Computed values

RbPrSe4 in P4/nbm; r2SCAN+rVV10; unit-cell volume: 351.6 Å³; number of atoms in the cell: 12; volume per atom: 29.30 Å³